Simulation summary

Q: What does r²SCAN+U give for a Fe1 O3 Tl1(140) slab in Pnma, #62?
A: The surface energy is 1.10 J/m2.

Task: estimate the PET-OMat-S (machine-learned potential) result for a Ga1 Mg2(10-10) slab in P-62m, #189 (slab thickness = 14.0 Å).
Answer: surface energy 0.59 J/m2

Task: estimate the DFT (LDA) result for a Ca1 Hf2 N4 Sc1(110) slab in Imma, #74 (slab thickness = 6.9 Å) (remark: doubtful: it includes the strain energy of another functional's geometry).
Answer: surface energy 1.67 J/m2

Q: What does TM give for a Pd3 Ta1(001) slab in P21/m, #11 (slab thickness = 9.0 Å) (remark: doubtful: it includes the strain energy of another functional's geometry)?
A: The surface energy is 2.33 J/m2.

Task: estimate the DFT (r2SCAN) result for an Al3 Ru4 Ta1(112) slab in P4/mmm, #123.
Answer: surface energy 2.64 J/m2

Task: estimate the DFT (r2SCAN) result for an As16 Ba4 Ga4 K3 Mn12(10-10) slab in P-3m1, #164.
Answer: surface energy 0.66 J/m2

Task: estimate the DFT (r2SCAN) result for a Co4 Ge10 Lu5(110) slab in P4/mbm, #127 (alternative slab cut, spin polarization off).
Answer: surface energy 1.48 J/m2

Task: estimate the DFT (r2SCAN) result for a Be5 Se2 Te3(001) slab in I-4m2, #119 (terminated by half a layer of Be over Se, Be and Te).
Answer: surface energy 0.75 J/m2

Q: What does hybrid DFT (HSE06) give for the (100) surface of CaHfS3 in Pnma (7.0 Å film)?
A: The surface energy is 0.64 J/m2.

Q: What does r²SCAN+U give for the (010) surface of LiNiPO4 in Pnma?
A: The surface energy is 0.85 J/m2.

Task: estimate the r²SCAN+rVV10 result for a Nb2 Pt1 Te6(40-3) slab in C2/m, #12.
Answer: surface energy 0.29 J/m2

Task: estimate the DFT (r2SCAN) result for an Al4 La1 Y1(211) slab in F-43m, #216.
Answer: surface energy 1.26 J/m2

Q: What does DFT (r2SCAN) give for a Bi1 Cu1 Ge1 Y2(20-21) slab in P63/mmc, #194?
A: The surface energy is 1.12 J/m2.

Task: estimate the DFT (r2SCAN) result for an Al2 C1 N1 O1 Sc1(10-17) slab in R-3m, #166 (remark: may be polar).
Answer: surface energy 2.09 J/m2

Q: What does DFT (r2SCAN) give for the (103) surface of MnCu2 in P4/nmm?
A: The surface energy is 1.70 J/m2.

Task: estimate the DFT (r2SCAN) result for a Cl6 Fe1 Fr2 Na1(110) slab in Fm-3m, #225 (slab thickness = 11.0 Å).
Answer: surface energy 0.24 J/m2